Simulation summary

[DFT-r2SCAN] hexagonal AgLaSi [P6₃mc]: permittivity at 633 nm (ε1) = 0.15, permittivity at 633 nm (ε2) = 15
[DFT-r2SCAN] La5RuSn2 [Pbam]: permittivity at 633 nm (ε1) = 4.4, permittivity at 633 nm (ε2) = 18
[DFT-r2SCAN] orthorhombic PdNi₅P₂ [Immm]: permittivity at 633 nm (ε1) = -0.24, permittivity at 633 nm (ε2) = 18
[DFT-r2SCAN] orthorhombic Pd₅SrTe₂ [Immm]: permittivity at 633 nm (ε1) = -0.35, permittivity at 633 nm (ε2) = 10